cubic ScZrPd2 (Fm-3m, No. 225) was studied in r2SCAN meta-GGA, where its energy of formation equals -0.74 eV per atom.
triclinic BaSb2F12 (P-1, No. 2) was studied in r2SCAN+rVV10, where its bulk over shear modulus equals 1.60, its longitudinal sound speed equals 3.23 km/s, its transverse sound speed equals 1.89 km/s, its mean sound speed equals 2.09 km/s, its Debye temperature equals 259 K and its minimum lattice thermal conductivity equals 0.67 W/(m K).
Within r2SCAN meta-GGA, krieselite (Al2GeO4F2) is found to have an electron mass (along c) of 0.44 m_e, an electron mass (along a) of 0.47 m_e and an electron mass (along b) of 0.49 m_e.
triclinic C4H4O5N (P-1, No. 2) was studied in r2SCAN+rVV10, where its mean Bader basin volume (C) equals 6.0 Å³, its mean Bader basin volume (H) equals 1.5 Å³, its mean Bader basin volume (O) equals 16.6 Å³ and its mean Bader basin volume (N) equals 14.0 Å³.
monoclinic TlNpO(PO4) (C2/c, No. 15) was studied in r2SCAN+U, where its magnetisation equals 0.27 T.
Within r2SCAN+SOC, holes in rhombohedral Bi2SeS2 (R-3m, No. 166) (remark: The undoped crystal's own electrons and holes change the coefficient by 10 μV/K or more up to 10¹⁹ per cm³ at 600 K and up to 10²⁰ at 900 K, and the second set's often at heavier doping and lower temperature too. Those values, of which some even have their sign reversed, hang on the gap, and on giving electrons and holes the same relaxation time. r2SCAN usually makes a gap too narrow. HSE06 gives these bands a gap of 0.62 eV) is found to have a highest power factor over relaxation time (300 K) of 27 ×10¹⁰ W/(m K² s), a highest power factor over relaxation time (600 K) of 59 ×10¹⁰ W/(m K² s) and a highest power factor over relaxation time (900 K) of 91 ×10¹⁰ W/(m K² s).
rhombohedral Ac2Ni2Se (R-3m, No. 166) was studied in r2SCAN+rVV10, where its permittivity at 633 nm (ε1) equals 1.6 and its permittivity at 633 nm (ε2) equals 11.
Within GW (G₀W₀@r2SCAN), monoclinic Hg3O2Cl2 (P21/c, No. 14) is found to have a quasiparticle weight at valence top of 0.73 and a quasiparticle weight at conduction bottom of 0.78.
Y2RuAl4Ge2 (I4/mmm) was studied in r2SCAN meta-GGA, where its field gradient Vzz (Y) equals -0.01 ×10²¹ V/m², its field gradient Vzz (Al) equals 3.93 ×10²¹ V/m², its field gradient's asymmetry (Al) equals 0.96, its quadrupole coupling size (Al) equals 13.9 MHz, its highest NQR line (Al) equals 3.72 MHz and its field gradient Vzz (Ge) equals 0.31 ×10²¹ V/m².
Within LAK, GeSSe (P63mc) is found to have a mean electron mass of 0.31 electron masses.
orthorhombic Ag6Cu (Immm, No. 71) was studied in GGA-PBEsol (remark: doubtful: a reported test of magnetic order or of stability may not show what is said of it), where its energy of formation equals 0.05 eV per atom.
orthorhombic Ca3Sb4 (Cmcm, No. 63) was studied in r2SCAN+rVV10, where its interband ε2 (3 eV) equals 13 and its interband ε2 (5 eV) equals 7.3.
Within r2SCAN meta-GGA, hexagonal CaY3 (P-6m2, No. 187) is found to have an energy of formation of 0.04 eV per atom.
triclinic KAg23S8F8 (P1, No. 1) was studied in r2SCAN meta-GGA, where its net moment equals 0.00 μB per atom.
Within r2SCAN meta-GGA, orthorhombic ScTaIr2Sb2 (Pmn21, No. 31) is found to have an electrons per atom (filled shells, Sb 5s) of 1.5, a band centre from the valence band top (filled shells, Sb 5s) of -10.45 eV, an electrons per atom (filled shells, Sb 5p) of 3.6 and a band centre from the valence band top (filled shells, Sb 5p) of -4.00 eV.
In4GaYN6 (P3) was studied in r2SCAN meta-GGA, where its density equals 6.390 g/cm³, its mean distance to the nearest neighbour equals 2.088 Å, its lattice constant a equals 6.137 Å, its lattice constant c equals 5.592 Å and its mean distance from the Y site to its 4 nearest neighbours equals 2.274 Å.
Within HSE06 hybrid DFT, tetragonal C8H9F8N4NiP (P4/nmm, No. 129) is found to have a computed band gap of 3.66 eV.
Within r2SCAN+rVV10, R32 Ni3Se2(01-12) on R-3c Ba3W2O9(01-12) (remark: this method failed a lab check: work of separation) is found to have a work of separation of 0.400 J/m².
orthorhombic ordered Rb0.5Li0.5Cl (Cmcm, No. 63) was studied in r2SCAN+rVV10, where its field gradient Vzz (Rb) equals -1.51 ×10²¹ V/m², its field gradient's asymmetry (Rb) equals 0.37, its quadrupole coupling size (Rb) equals 4.86 MHz, its highest NQR line (Rb) equals 2.48 MHz, its field gradient Vzz (Li) equals -0.037 ×10²¹ V/m² and its field gradient's asymmetry (Li) equals 0.43.
Within r2SCAN meta-GGA, tetragonal Na2CrO4 (I-42m, No. 121) is found to have a lattice constant a of 5.504 Å and a lattice constant c of 8.019 Å.
Within r2SCAN shifted to the HSE06 gap, monoclinic Na4NiU3N8 (C2/m, No. 12) is found to have a refractive index at long wavelengths of 2.60, an electronic permittivity of 6.78, a refractive index at 589 nm of 2.92, a birefringence at long wavelengths of 0.746, a birefringence at 589 nm of 0.955 and an onset of direct absorption at 1 per μm of 2.28 eV.
tetragonal Ca2Rh4PdSb3 (P-4m2, No. 115) was studied in r2SCAN meta-GGA, where its shear modulus equals 27.1 GPa, its Young's modulus equals 75.4 GPa, its Poisson ratio equals 0.39, its density equals 7.90 g/cm³, its hydrostatic bulk modulus equals 111 GPa and its universal anisotropy index equals 0.61.
SrO2 (001) on NaI (100) was studied in r2SCAN+rVV10 with HSE06 band edges, where its valence offset (film less substrate) equals -0.24 eV and its conduction offset (film less substrate) equals -0.01 eV.
orthorhombic Co5Ir3 (Cmmm, No. 65) was studied in r2SCAN meta-GGA, where its states at the Fermi level equals 0.82 per eV per atom.
hexagonal Nd3Ni13B2 (P6/mmm, No. 191) was studied in revTPSS, where its energy of formation equals -0.35 eV per atom.
orthorhombic CaY4Bi5 (Immm, No. 71) was studied in r2SCAN+rVV10, where its states at the Fermi level per eV per atom of its element (Ca 3d) equals 0.13, its states at the Fermi level per eV per atom of its element (Y 4d) equals 0.16, its states at the Fermi level per eV per atom of its element (Bi 6s) equals 0.003 and its states at the Fermi level per eV per atom of its element (Bi 6p) equals 0.32.
Sr5Ca2Bi5 (C2/m) was studied in r2SCAN+rVV10, where its states at the Fermi level per eV per atom of its element (Sr 4d) equals 0.13, its states at the Fermi level per eV per atom of its element (Ca 3d) equals 0.083, its states at the Fermi level per eV per atom of its element (Bi 6s) equals 0.002 and its states at the Fermi level per eV per atom of its element (Bi 6p) equals 0.46.
tetragonal La2MgCoZn (P4/mmm, No. 123) was studied in r2SCAN meta-GGA, where its interband ε2 (0.5 eV) equals 89, its interband ε2 (0.75 eV) equals 58, its interband ε2 (1 eV) equals 36, its interband ε2 (1.25 eV) equals 26, its interband ε2 (1.5 eV) equals 28 and its interband ε2 (2 eV) equals 14.
ilmenite-type TlSbO3 (R-3) was studied in r2SCAN+rVV10, where its energy above hull equals 0.0 meV/atom, its cohesive energy equals 4.17 eV/atom, its density equals 7.21 g/cm³ and its formation energy with spin-orbit coupling equals -1.389 eV/atom.
Within r2SCAN meta-GGA, cubic Rh2ZnAl (Fm-3m, No. 225) is found to have a volume of 13.2 Å³ per atom.
CaCuP4O12 (C2/c) (at 300 K) was studied in r2SCAN meta-GGA, where its cubic forces at classical thermal displacements percent of harmonic equals 13.
triclinic Zr11VO24 (P1, No. 1) was studied in r2SCAN+U (remark: without LO-TO splitting), where its top optical phonon equals 772 cm⁻¹.